Simulation summary

1. monoclinic Co₂V₄O₁₃ in C2/m, no. 12: PBE+U conventional cell volume 476.9 Å³, number of atoms in the cell 38